At the r²SCAN level, As1 Cu1 O1 Se1 in #4 shows an E above hull of 83 meV per atom, a cohesive energy (E_coh) of 3.59 eV atom⁻¹ and a ρ of 5.20 g cm⁻³.